First-principles data

formula	space group	theory	remark	energy of formation [eV/atom]	experimental value
C15 ZrZn₂	Fd3̄m	vdW-DF3-opt2	-	-0.3	formation enthalpy -148 kJ/mol (298 K)
NbRuCo4	F-43m	r²SCAN	doubtful	-0.1	-